DFT results

Compound  Space group  System  Theory  Remark  m$_e$* [m_0]
RbLiHgF6  P312  -  r²SCAN  -  9.40
Be2CdSe3  Cc  -  OFR2  -  0.21
Br1 Cl1 Pd1  P2$_1$/c  -  r2SCAN+rVV10  -  1.20
LiLuO2  I41/amd  +1.5% biaxial strain in the (110) plane  AM05  -  0.42
Bi1 F6 N1 O2  Cmmm  -  PBEsol+D3(BJ)  doubtful: it relaxed to a cell whose proportions differ from the given one's by over 8%  0.85
Cs2 Gd2 S1 Se3  P3m1  -  r2SCAN+rVV10  -  0.57
Cd1 Mg4 Te5  I-4m2  -  PBEsol  -  0.15
Cu1 F5 In1  C2/c  -  r²SCAN  -  12.00
Cr1 F6 In1 Sc1  C2  -  r2SCAN+U  -  8.60
K2 Li2 O4 Pt1  C2/m  -  PBEsol  -  4.53
C$_{13}$H$_{12}$O$_6$  P2$_1$  -  r2SCAN+rVV10  -  20.00
Br1 Ca4 Cl1 H6  C2/m  -  r²SCAN  doubtful  0.60
YSc2InN4  I4/mmm  -  PBEsol  -  0.30
Ba1 O6 V2  C2/m  -  r²SCAN  -  3.40
Br6 Ga1 K2 Y1  R3  -  r2SCAN+rVV10  -  1.10
Bi1 K2 Li4 Sb1  Pmm2  -  HISS  -  0.22
Ge1 Hf1 Na2 Se4  P2/m  -  r²SCAN  -  0.58
Hg1 K2 O6 Se2  R-3m  -  r²SCAN  -  0.53
Cl6 Cs2 K1 Mn1  I4/mmm  -  r2SCAN+U+rVV10  -  1.60
CaPb3Ge2O8  C2  +1% uniaxial strain along [010], other dimensions held  r²SCAN  -  1.28
Tl3Zn2F7  I4/mmm  -  r²SCAN  -  0.75
Li3 S6 Tb1 Y2  C2/m  -  r²SCAN  -  0.49
SrNi$_2$V$_2$O$_8$·2H$_2$O  C2/m  -  r2SCAN+U  -  16.00
Gd4 N2 S2 Se1  C2/m  -  r²SCAN  -  1.10
C1 Cd1 N2  R-3m  -  rev-vdW-DF2  doubtful  0.67
MgGeS3  P21/c  -  r2SCAN+rVV10  -  0.46
C5H4N4O  P21/c  -  r2SCAN+rVV10  -  4.20
Cr1 F1 O4 Y1  C2/m  -  r²SCAN  -  2.20
Cl2 Cs2 Eu1 I2  I4/mmm  -  r2SCAN+rVV10  -  0.66
Br2 O2 Pb4 S1  C2/m  -  PBEsol  -  0.25
Cs2 S8 U3  C2/m  -  r2SCAN+rVV10  -  1.10
Br1 Cl1 H2 O2 V2  P3m1  -  r2SCAN+U+rVV10  -  1.20